| crystal | space group | theory | remark | result |
|---|---|---|---|---|
| rhombohedral Al3Ga4Sb7 | R3m, rhombohedral | DFT (r2SCAN) | without LO-TO splitting | maximum zone-center phonon frequency (no LO-TO splitting) 330 cm⁻¹ |
| tetragonal Nb2TaZrGe2 | P4mm, tetragonal | PET-OMat-S (machine-learned potential) | - | lowest Γ-point phonon frequency excluding acoustic modes (imaginary reported as negative) 83.91 cm⁻¹ |